La2CrAlO6 (P4/mmm), on the lattice of Ac2CrAlO6
functional: r2SCAN
calculated band gap: 1.88 eV

tetragonal Sc3SiC (P4/mbm)
functional: r2SCAN
calculated band gap: 0.00 eV

tetragonal Al2BP2As (I-4m2), +1% uniaxial strain along [100]
functional: LDA
calculated band gap: 0.59 eV

rhombohedral CdGa4Bi4Se (R3m)
functional: HISS
calculated band gap: 0.00 eV

orthorhombic NaLaZr2O6 (Pmc21)
functional: HSE06
calculated band gap: 5.80 eV

rhombohedral Ba6Ru2ON6 (R-3)
functional: HSE06
calculated band gap: 0.72 eV

periclase (MgO), +0.8% uniaxial strain along [110]
functional: WC
calculated band gap: 4.63 eV
observed: unstrained MgO (magnesia, Fm-3m): band gap 7.8 eV

tetragonal LiNaAl2Se4 (I-42m)
functional: HSE06
calculated band gap: 2.85 eV

orthorhombic CaRu2C2 (Fddd)
functional: PBEsol
calculated band gap: 0.00 eV

trigonal NaIn2LaP2 (P-3m1)
functional: PBEsol
calculated band gap: 0.00 eV

orthorhombic Ta6NiPt3 (Amm2)
functional: HSE12s
calculated band gap: 0.00 eV

monoclinic Ni2Co2SeS7 (Pm)
functional: r2SCAN
calculated band gap: 0.00 eV